compound & symmetry & theory & result \\
\hline
Na3LiF4 & R-3m & DFT (r2SCAN) & cell volume (hexagonal axes) 265.7 Å³; number of formula units Z 3 \\
tetragonal Cu$_2$IrTi & P4/mmm & rMS-RPBEl & volume of the unit cell 52.81 Å³; number of formula units Z 1 \\
rhombohedral WTeO$_6$ & R$\bar{3}$ & hybrid DFT (HSE06) & unit-cell volume (hexagonal axes, Z = 3) 297.6 Å³ \\
EuZrSi2O7 & C2 & DFT (r2SCAN) & cell volume V 283.4 Å³; number of formula units Z 2 \\